GaInTe<sub>5</sub> in I-4 by r2SCAN+rVV10 -> net spin moment 0.00 μB per atom
Br<sub>5</sub>CsPb<sub>2</sub> in Cmmm by r2SCAN+rVV10 -> net spin moment 0.00 μB per atom
I<sub>3</sub>PZn<sub>3</sub> in Pm by r2SCAN+rVV10 -> net spin moment 0.00 μB per atom
CGe<sub>3</sub>Sm<sub>5</sub> in P6<sub>3</sub>/mcm by r²SCAN (remark: 4f moments left out) -> net spin moment 0.00 μB per atom
MgO<sub>6</sub>Pb<sub>2</sub>U in R3 by r²SCAN -> net spin moment 0.00 μB per atom
Cl<sub>4</sub>Li<sub>2</sub>Zn in Pmn2<sub>1</sub> by r2SCAN+rVV10 -> net spin moment 0.00 μB per atom
rhombohedral FOY by HSE06+D3 -> net spin moment 0.00 μB per atom
MoNbNi<sub>6</sub> in Pmm2 by r²SCAN -> net spin moment 0.00 μB per atom